Simulation summary

r2SCAN meta-GGA predicts that Ir1 Sr4 (I4_1/amd) has a bandgap calculated with spin–orbit coupling (SOC) of 0.00 eV.
r2SCAN meta-GGA predicts that Co10 Hf1 La1 (Pmmm) has a bandgap calculated with spin–orbit coupling (SOC) of 0.00 eV.
r2SCAN+rVV10 predicts that Bi5 Ge1 Pt3 (P31m) has a bandgap calculated with spin–orbit coupling (SOC) of 0.00 eV.
r2SCAN meta-GGA predicts that Au1 S2 Sc4 Se1 (P2/m) has a bandgap calculated with spin–orbit coupling (SOC) of 0.00 eV.
HSE06 hybrid DFT predicts that a randomly mixed alloy of Ba0.892Sr0.108O (Fm-3m) has a bandgap calculated with spin–orbit coupling (SOC) of 3.39 eV and a calculated band gap bowing parameter of 0.64 eV.
r2SCAN+rVV10 gives Bi1 N1 Pr2 (P4/nmm) (remark: 4f levels left out) a bandgap calculated with spin–orbit coupling (SOC) of 0.00 eV.
r2SCAN+rVV10 predicts that ordered BiSb0.5As1.5 (Pmmn) has a bandgap calculated with spin–orbit coupling (SOC) of 0.00 eV.
HSE06 hybrid DFT predicts that a random alloy of CuAl0.643B0.357Se2 (I-42d) has a bandgap calculated with spin–orbit coupling (SOC) of 2.38 eV.
r2SCAN+rVV10 gives C3 I6 O1 Y7 (Pmma) a bandgap calculated with spin–orbit coupling (SOC) of 0.00 eV.